BaYZn2Ge2 (P-3m1) was studied in vdW-DF3-opt2 (remark: doubtful: it includes the strain energy of another functional's geometry), where its heat of formation equals -0.63 eV per atom. Ga₃Rh₄MgCa₂ (P4̄m2) was studied in r²SCAN, where its computed VBM–CBM gap equals 0.00 eV. Within r²SCAN, RhZr₂ (Cmcm) is found to have an average QTAIM atomic volume of Zr of 16.8 Å³ and an average QTAIM atomic volume of Rh of 24.0 Å³. Within r²SCAN, Ru₂Mg₂P (P4/mbm) is found to have a modulus of rigidity (G) of 64.4 GPa, a tensile modulus of 168 GPa, a transverse contraction ratio of 0.30, a theoretical density of 5.98 g cm⁻³, a bulk modulus of elasticity of 134 GPa and a universal anisotropy index (5G_V/GR + KV/KR − 6) of 1.0. Electrons as charge carriers in Mo₂InCuO₈ (C2/c) was studied in HSE06 with spin–orbit coupling, where its highest power factor normalised by the relaxation time at 300 K equals 10 ×10¹⁰ W/(m K² s), its highest power factor normalised by the relaxation time at 600 K equals 21 ×10¹⁰ W/(m K² s) and its highest power factor normalised by the relaxation time at 900 K equals 27 ×10¹⁰ W/(m K² s). RbBr2F11 (I4/mcm) was studied in r²SCAN, where its Br–F nearest-neighbor distance equals 1.75 angstrom and its Rb–F nearest-neighbor distance equals 2.87 angstrom. alpha-WB (I4₁/amd) was studied in optB86b-vdW, where its aggregate shear modulus equals 204 GPa, its polycrystalline elastic modulus E equals 512 GPa, its Poisson's ratio (polycrystalline average) equals 0.257, its C11 equals 565 GPa, its C12 equals 244 GPa and its C13 equals 238 GPa. Experiment gives WB (β, orthorhombic Bf CrB-type, Cmcm) a Young's modulus of 608 GPa. The Sc(Hf)⁰ defect in Co₄Hf₂ScSi₄ (C2/m) (33-atom simulation cell) was studied in HSE12s, where its density of states within about 0.4 eV of the Fermi energy equals 0.327 states/eV per atom. Y2Au2Bi (P4/mbm) was studied in r2SCAN+rVV10, where its mean net atomic charge of Y from Bader analysis equals 1.77 e, its mean net atomic charge of Au from Bader analysis equals -1.49 e and its mean net atomic charge of Bi from Bader analysis equals -0.56 e. Within PET-OMat-S (machine-learned potential), Y6PSb5 (C2/m) is found to have a Debye temperature (elastic) of 267.9 K. Within r2SCAN+U+rVV10, Ce₂NiF₁₀·8H₂O (P2₁/c) is found to have a VBM offset between the two spin channels of 0.06 eV and a spin splitting between the conduction band edges of 0.00 eV. Within r2SCAN and r2SCAN+rVV10, HfZrSeS5 (Pm) (remark: signs depend on the cell's orientation) is found to have a purely electronic Pockels coefficient r11 of 5.59 pm/V, a purely electronic Pockels coefficient r33 of 0.72 pm/V, a purely electronic Pockels coefficient r21 of 0.32 pm/V, a purely electronic Pockels coefficient r62 of 0.32 pm/V, a purely electronic Pockels coefficient r51 of -0.63 pm/V and a purely electronic Pockels coefficient r13 of -0.31 pm/V. Within r2SCAN with HSE06 band edges, the Br(Se) defect in Mg₆Se₅S (C2/m) (at (0, 0.33, 0), Wyckoff 4g, synthesis conditions most conducive to this defect) (remark: further charges may be stable) is found to have a charge-state +1 formation energy (EF at the VB maximum) of -1.98 eV and a charge-state 0 formation energy (EF at the VB maximum) of 0.78 eV. Within HSE06 with spin–orbit coupling, electrons as charge carriers in Gd2S3-type Sc₂O₃ is found to have a highest power factor normalised by the relaxation time at 300 K of 3.7 ×10¹⁰ W/(m K² s), a highest power factor normalised by the relaxation time at 600 K of 10 ×10¹⁰ W/(m K² s) and a highest power factor normalised by the relaxation time at 900 K of 17 ×10¹⁰ W/(m K² s). Mn₂TlRb₂Cl₇ (I4/mmm) was studied in r2SCAN+U+rVV10, where its spacing between the uppermost valence band and the next one of like spin equals 0.00 eV. Be₂CaN₂ (I4/mcm) was studied in HSE, where its computed min. direct gap equals 3.79 eV. AuPtLaZn (R3m) was studied in LDA, where its density of states within about 0.2 eV of the Fermi energy equals 0.454 states/eV per atom and its Fermi-surface average of vF equals 6.132 10⁵ m/s. InSbTe₃ (112̄0) (R3m) was studied in the study of adsorption in HSE06+D4 (starting from r2SCAN+rVV10's structures), where its HSE06-D4 adsorption energy of CO equals -0.23 eV. Within r²SCAN, V₃LaBa₃O₁₂ (Cm) is found to have a heat of formation of -3.14 eV per atom. MgCoRuO6 (P-31c) was studied in r2SCAN+U (remark: metallic, and in good metals electrons carry most of the heat), where its ratio of bulk to shear moduli (K/G) equals 1.86, its longitudinal wave speed cL equals 6.87 km/s, its transverse elastic wave velocity vt equals 3.85 km/s, its average elastic wave velocity vm equals 4.28 km/s, its TD equals 589 K and its theoretical minimum κL equals 1.7 W/(m K). Within r²SCAN, RhSrTlF₆ (Imma) is found to have an effective mass of holes in the b direction of 4.0 mₑ, a mh* along c of 6.0 mₑ and an effective mass of holes in the a direction of 11 mₑ. Be₂Ge₂P₃Sb (C2) was studied in r2SCAN+rVV10+SOC, where its heat of formation equals -0.21 eV per atom. Within r²SCAN, P on Al's site in amorphous AlN (mean over sites, Fermi level at the valence band's top, against black P and fcc Al) (remark: the same calculation in HSE06 failed its lab check in oxides; a learned potential made the glass) is found to have a formation energy for q = +2 of 0.92 eV, a formation energy for q = +1 of 2.37 eV, a formation energy for q = 0 of 3.19 eV and a formation energy for q = -1 of 5.65 eV. NiPt4Cu4 (I4/mmm) was studied in r²SCAN, where its unscreened plasma frequency equals 3.98 eV, its vF,rms equals 3.37 ×10⁵ m/s, its interconnect figure of merit ρλ equals 12.3 ×10⁻¹⁶ Ω m², its ħω_p,min equals 3.97 eV, its largest intraband plasma frequency equals 4.01 eV and its electrical resistivity times electron mean free path (ρ·λ) for transport along the best axis equals 11.9 ×10⁻¹⁶ Ω m². Within r2SCAN shifted to the HSE06 gap, Hg₃GeS₂F₆ (C2/m) is found to have a n (λ = 589 nm, E at 28° to c) of 1.89, a n (E ∥ b, λ = 589 nm) of 2.05 and a principal refractive index at 589 nm (43° from a) of 2.17. A vanadium-for-Ga substitution in TlSe-type GaInTe₂ (I4/mcm) (1 out of 8) was studied in SCAN+rVV10, where its cell spin magnetic moment equals 1.926 μ_B and its highest spin magnetic moment among all atomic sites equals 2.056 μ_B. CaAgTl₂Br₅ (Cmc2₁) was studied in r2SCAN with spin–orbit coupling, where its spin splitting of the valence band equals 10 meV, its valence-band linear Rashba/Dresselhaus spin-splitting coefficient equals 0.13 eV Å and its conduction-electron spin splitting equals 30 meV. Within HSE, FeCaN₃ (Cmcm) is found to have a computed min. direct gap of 1.40 eV. Within GGA-PBEsol, a (010) slab of Ga₂CoMg (slab thickness of about 7 Å, indexed in the ordered cell, Ga atoms nearest the surface replaced with In) is found to have a density of states within about 0.2 eV of the Fermi energy of 0.661 states/eV per atom. NiMgO₃ (100) (Pnma) (t_film = 10.2 Å) was studied in r2SCAN-L, where its E_vac − E_CBM equals 6.20 eV. AuLiO₂ (Cmcm) was studied in r²SCAN, where its theoretical density equals 7.875 g cm⁻³, its avg. NN distance rNN equals 2.038 angstrom, its a equals 3.265 angstrom, its b lattice parameter equals 10.62 angstrom, its unit-cell parameter c equals 5.738 angstrom and its mean distance between the lithium site and the 6 closest atoms equals 2.275 angstrom. 6H-perovskite ZnBa₃Sb₂O₉ was studied in DD-r2SCANH with spin-orbit coupling, where its computed VBM–CBM gap equals 5.37 eV.